Computed values

1. Pd₃P₂S₈ (space group P3̄m1, #164), O incorporated on the S sublattice (OS), defect at 2d (1/3, 2/3, 0.6), optimal synthesis conditions for its formation: r2SCAN+rVV10 with HSE06 band edges formation energy (charge 0, Fermi level at VBM) 0.30 eV, formation energy (charge -2, Fermi level at VBM) 6.41 eV
2. β-TaON, native N interstitial (Nᵢ), at the chemical potential limit most favorable to the defect: r2SCAN with HSE06 band edges (remark: further charges may be stable) formation energy (charge -3, Fermi level at VBM) 12.82 eV
3. SrLa₂S₂F₄ (space group I4/mmm, #139), Cl incorporated on the S sublattice (ClS), at the chemical potential limit most favorable to the defect: r2SCAN with HSE06 band edges (remark: further charges may be stable) formation energy (charge +1, Fermi level at VBM) -2.37 eV, formation energy (charge 0, Fermi level at VBM) 0.33 eV
4. Ge₇Si₂₅ (space group P1, #1), Al incorporated on the Ge sublattice (AlGe), under growth conditions most conducive to the defect, on the 1a site at (1.0, 0.99, 0.25): r2SCAN with HSE06 band edges formation energy (charge 0, Fermi level at VBM) 1.01 eV, formation energy (charge -1, Fermi level at VBM) 1.04 eV
5. HgTe (space group P3221), Te on Hg's site, in the growth that favours it most: r2SCAN+rVV10 with HSE06 band edges (remark: further charges may be stable) formation energy (charge +2, Fermi level at VBM) 0.90 eV, formation energy (charge +1, Fermi level at VBM) 0.78 eV, formation energy (charge 0, Fermi level at VBM) 0.72 eV, formation energy (charge -1, Fermi level at VBM) 1.41 eV, formation energy (charge -2, Fermi level at VBM) 1.94 eV
6. ordered Cd₀.₅Zn₀.₅Te (space group P4̄m2, #115), Li incorporated on the Cd sublattice (LiCd), at the chemical potential limit most favorable to the defect: r2SCAN+rVV10 with HSE06 band edges formation energy (charge +1, Fermi level at VBM) 1.35 eV, formation energy (charge 0, Fermi level at VBM) 0.82 eV, formation energy (charge -1, Fermi level at VBM) 0.89 eV
7. Mg2Al4Si5O18 (space group Cccm), Li on Mg's site, in the growth that favours it most: r2SCAN with HSE06 band edges (remark: further charges may be stable) formation energy (charge 0, Fermi level at VBM) 1.97 eV, formation energy (charge -1, Fermi level at VBM) 3.83 eV
8. Bi₃In₅S₁₂ (space group C2/m, #12), antisite In on the Bi sublattice (InBi), Wyckoff position 4i (0.45, 0, 0.29), at the chemical potential limit that most favours the defect: r2SCAN with HSE06 band edges (remark: further charges may be stable) formation energy (charge 0, Fermi level at VBM) 0.60 eV, formation energy (charge -1, Fermi level at VBM) 2.37 eV, formation energy (charge -2, Fermi level at VBM) 4.03 eV
9. antifluorite Mg₂Si, Cu incorporated on the Mg sublattice (CuMg), at the chemical potential limit most favorable to the defect: r2SCAN with HSE06 band edges formation energy (charge 0, Fermi level at VBM) 1.45 eV, formation energy (charge -1, Fermi level at VBM) 1.50 eV
10. Ag₂ScInO₄ (space group P3̄m1, #164), O vacancy defect (VO), 2d site at fractional coordinates 1/3, 2/3, 0.08, in equilibrium with the competing phases the host would decompose into: r2SCAN with HSE06 band edges (remark: further charges may be stable) formation energy (charge +2, Fermi level at VBM) 1.54 eV, formation energy (charge +1, Fermi level at VBM) 2.48 eV, formation energy (charge 0, Fermi level at VBM) 4.03 eV
11. K₆Si₂O₇ (space group P2₁/c, #14), N incorporated on the O sublattice (NO), under growth conditions most conducive to the defect, on the 2a site at (0, 0, 0): r2SCAN with HSE06 band edges formation energy (charge +1, Fermi level at VBM) 0.63 eV, formation energy (charge 0, Fermi level at VBM) 1.53 eV, formation energy (charge -1, Fermi level at VBM) 4.04 eV
12. ordered In₀.₇₅Al₀.₂₅As (space group P4̄3m, #215), Sn incorporated on the In sublattice (SnIn), at the chemical potential limit most favorable to the defect: r2SCAN+rVV10 with HSE06 band edges (remark: further charges may be stable) formation energy (charge +1, Fermi level at VBM) -0.63 eV, formation energy (charge 0, Fermi level at VBM) 0.40 eV
13. CaO, N incorporated on the O sublattice (NO), at the chemical potential limit most favorable to the defect: r2SCAN with HSE06 band edges formation energy (charge 0, Fermi level at VBM) 1.18 eV, formation energy (charge -1, Fermi level at VBM) 3.63 eV
14. Zn₄BeS₅ (space group I4̄m2, #119), Al incorporated on the Be sublattice (AlBe), at the chemical potential limit most favorable to the defect: r2SCAN with HSE06 band edges (remark: further charges may be stable) formation energy (charge +1, Fermi level at VBM) -2.10 eV, formation energy (charge -1, Fermi level at VBM) 4.96 eV
15. SrCa3Ge2 (space group Pmc21), Ho on Ca's site, site 2a at 0 0.33 0.37, in the growth that favours it most: r2SCAN with HSE06 band edges formation energy (charge +1, Fermi level at VBM) -0.48 eV, formation energy (charge 0, Fermi level at VBM) 0.33 eV
16. ZrW2O8 (space group P213), Al on Zr's site, in the growth that favours it most: r2SCAN with HSE06 band edges (remark: further charges may be stable) formation energy (charge 0, Fermi level at VBM) 1.91 eV, formation energy (charge -1, Fermi level at VBM) 3.67 eV
17. RbSbS2 (space group P-1), Ba on Rb's site, site 2i at 0.17 0.44 0.35, in the growth that favours it most: r2SCAN+rVV10 with HSE06 band edges formation energy (charge +1, Fermi level at VBM) -1.16 eV
18. CaZnO₂ (space group Pna2₁, #33), Ca vacancy defect (VCa), at the chemical potential limit most favorable to the defect: r2SCAN with HSE06 band edges formation energy (charge +4, Fermi level at VBM) 2.31 eV, formation energy (charge +2, Fermi level at VBM) 2.12 eV, formation energy (charge +1, Fermi level at VBM) 2.32 eV, formation energy (charge -1, Fermi level at VBM) 4.05 eV, formation energy (charge -2, Fermi level at VBM) 5.81 eV
19. Sr₆Al₇O₁₆F (space group I4̄2d, #122), N incorporated on the O sublattice (NO), 16e (0.04, 0.2, 0.73), under optimal growth conditions for forming this defect: r2SCAN with HSE06 band edges formation energy (charge 0, Fermi level at VBM) 2.21 eV, formation energy (charge -1, Fermi level at VBM) 4.97 eV
20. KGeO(PO4) (space group Pna21), V on Ge's site, site 4a at 0.13 0.5 0.56, in the growth that favours it most: r2SCAN with HSE06 band edges (remark: further charges may be stable) formation energy (charge +1, Fermi level at VBM) -2.27 eV, formation energy (charge -1, Fermi level at VBM) 3.94 eV, formation energy (charge -3, Fermi level at VBM) 15.91 eV
21. NbO₂ (space group P2₁/c, #14), N incorporated on the O sublattice (NO), 4e (0.12, 0.73, 0.4), under optimal growth conditions for forming this defect: r2SCAN with HSE06 band edges (remark: further charges may be stable) formation energy (charge -1, Fermi level at VBM) 1.64 eV
22. Ag2InAlO4 (space group P-3m1), Ho on Ag's site, in equilibrium with the phases into which the crystal would decompose: r2SCAN with HSE06 band edges (remark: further charges may be stable) formation energy (charge +2, Fermi level at VBM) 2.50 eV, formation energy (charge +1, Fermi level at VBM) 4.48 eV
23. BaCu2Se2 (space group Pnma), Se vacancy, site 4c at 0.34 0.25 0.46, in the growth that favours it most: r2SCAN with HSE06 band edges formation energy (charge +2, Fermi level at VBM) 1.92 eV, formation energy (charge +1, Fermi level at VBM) 2.70 eV, formation energy (charge 0, Fermi level at VBM) 2.62 eV, formation energy (charge -1, Fermi level at VBM) 4.02 eV, formation energy (charge -2, Fermi level at VBM) 5.68 eV
24. PtS₂ (space group R3̄m, #166), Cl incorporated on the S sublattice (ClS), at the chemical potential limit most favorable to the defect: r2SCAN+rVV10 with HSE06 band edges formation energy (charge +1, Fermi level at VBM) 0.18 eV, formation energy (charge 0, Fermi level at VBM) 1.48 eV, formation energy (charge -1, Fermi level at VBM) 3.31 eV, formation energy (charge -2, Fermi level at VBM) 5.55 eV, formation energy (charge -3, Fermi level at VBM) 7.93 eV
25. wurtz-kesterite Ag₂CdSnS₄, N incorporated on the S sublattice (NS), under growth conditions most conducive to the defect, on the 2a site at (0.86, 0.18, 0.5): r2SCAN+rVV10 with HSE06 band edges formation energy (charge +1, Fermi level at VBM) 4.42 eV, formation energy (charge 0, Fermi level at VBM) 3.60 eV, formation energy (charge -1, Fermi level at VBM) 4.46 eV
26. CsNaTiO₃ (space group Cmcm, #63), Mg incorporated on the Na sublattice (MgNa), at the chemical potential limit most favorable to the defect: r2SCAN with HSE06 band edges (remark: further charges may be stable) formation energy (charge +1, Fermi level at VBM) -2.95 eV
27. As2Se2S (space group C2/m), Se vacancy, site 4i at 0.48 0 0.72, in the growth that favours it most: r2SCAN+rVV10 with HSE06 band edges (remark: further charges may be stable) formation energy (charge +2, Fermi level at VBM) 0.00 eV, formation energy (charge +1, Fermi level at VBM) 0.69 eV, formation energy (charge 0, Fermi level at VBM) 1.18 eV, formation energy (charge -1, Fermi level at VBM) 1.96 eV, formation energy (charge -2, Fermi level at VBM) 2.18 eV
28. Na₁₄Mg₂Te₉ (space group P3̄, #147), Pr incorporated on the Na sublattice (PrNa), Wyckoff site 6g, x = 0.02, y = 0.35, z = 0.09, growth conditions minimizing the defect's E_form: r2SCAN+rVV10 with HSE06 band edges (remark: further charges may be stable) formation energy (charge +2, Fermi level at VBM) -2.19 eV, formation energy (charge +1, Fermi level at VBM) -0.10 eV, formation energy (charge 0, Fermi level at VBM) 2.75 eV
29. B-Ta2O5 (space group C2/c), interstitial Mo, in the growth that favours it most: r2SCAN with HSE06 band edges formation energy (charge +6, Fermi level at VBM) -15.04 eV, formation energy (charge +5, Fermi level at VBM) -13.04 eV, formation energy (charge +3, Fermi level at VBM) -8.08 eV, formation energy (charge +2, Fermi level at VBM) -4.78 eV, formation energy (charge +1, Fermi level at VBM) -1.44 eV, formation energy (charge 0, Fermi level at VBM) 2.19 eV
30. Au(SeO3)Cl (space group P-1), interstitial Cl, in equilibrium with the phases into which the crystal would decompose: r2SCAN+rVV10 with HSE06 band edges formation energy (charge +1, Fermi level at VBM) 0.03 eV, formation energy (charge -1, Fermi level at VBM) 4.07 eV
31. SrGa2As2O7 (space group R32), Si on Ga's site, in the growth that favours it most: r2SCAN with HSE06 band edges (remark: further charges may be stable; The perfect crystal gains by a distortion that a defect or a carrier set off in another calculation, so it is probably unstable at 0 K, and these numbers are for the undistorted form) formation energy (charge +1, Fermi level at VBM) -2.21 eV
32. Li₄Ta₃NbO₁₂ (space group R3, #146), Li vacancy defect (VLi), under growth conditions most conducive to the defect, on the 3a site at (0, 0, 0.5): r2SCAN with HSE06 band edges formation energy (charge 0, Fermi level at VBM) 2.20 eV, formation energy (charge -1, Fermi level at VBM) 3.15 eV